First-principles data

Calculations on Sr3ScBi3 (space group C2/m) with r²SCAN+rVV10 yield a volume of 38.7 Å^3/atom.